DFT results

Formula; Symmetry; Functional; Result
Ti2S; P-3m1; PET-OMAD-S (machine-learned potential); entropy at 298.15 K 68.46 J/(mol K)
ScSn₂TaO₆; Amm2; DFT-r2SCAN; "lowest optical phonon at the zone centre (negative if imaginary) 65.50 cm⁻¹; mean linear thermal expansion coefficient at 300 K 5.023 10⁻⁶/K; mean Grüneisen parameter at 300 K 0.647; heat capacity at constant pressure at 300 K 202.1 J/(mol K); entropy at 298.15 K 236.8 J/(mol K)"